{"formula": "WHfVO6", "sg": "P312", "xc": "HISS", "remark": "not the ground state", "magnetic moment [μB/formula unit]": 3.00}
{"formula": "indium(I) sulfide (In2S)", "sg": "P63/mmc", "xc": "r²SCAN+rVV10", "net magnetic moment [μB per formula unit]": 0.00}
{"formula": "MoCo", "sg": "Pm-3m", "xc": "LDA", "remark": "not the ground state", "total spin moment [μB/formula unit]": 1.26}
{"formula": "Ca7Al", "sg": "Fm-3m", "xc": "PBE", "net moment [μB/formula unit]": 0.00}
{"formula": "ThIr2As", "sg": "P21/c", "xc": "r²SCAN", "net moment per formula unit [μB]": 0.00}
{"formula": "CoCu2", "sg": "P-62m", "xc": "mTASK", "remark": "another spin order may be lower", "total spin moment [μB per formula unit]": 1.91}
{"formula": "KMn2SbSe", "sg": "I4mm", "xc": "r²SCAN", "total spin moment per formula unit [μB]": 0.00}
{"formula": "Sr3BiO3I3", "sg": "P21/m", "xc": "r²SCAN+rVV10", "net magnetic moment [μB per formula unit]": 0.00}